orthorhombic Y2GaP (space group Cmcm, no. 63); DFT-r2SCAN; unit cell volume (16 atoms): 377.3 Å³
tetragonal Ta3W5Ni2 (space group P4mm, no. 99); DFT-PBE; unit cell volume: 156.7 Å³; number of formula units Z: 1
In3SbO7 (space group P-1); DFT-r2SCAN; unit cell volume (22 atoms): 268.8 Å³
tetragonal CdHgS2 (space group P-4m2, no. 115); DFT-PBEsol; unit cell volume (4 atoms): 100.6 Å³
cubic Sc3AuN (space group Pm-3m, no. 221); DFT-r2SCAN; unit cell volume (5 atoms): 84.40 Å³; volume per atom: 16.88 Å³
trigonal InGa5N5Sb (space group P3m1, no. 156); DFT-r2SCAN; unit cell volume: 179.4 Å³; number of formula units Z: 1
HfPtSi (space group F-43m); DFT (LDA); unit cell volume: 216.1 Å³; number of atoms in the cell: 12
monoclinic MoSbAs (space group C2/m, no. 12); PET-MAD-S 1.6 (machine-learned potential); unit cell volume (12 atoms): 239.9 Å³